When monoclinic Pd1 Te4 Ti1 [P2/m] is calculated with r2SCAN+rVV10, the conventional cell volume is 160.3 Å³ and the number of atoms in the cell is 6.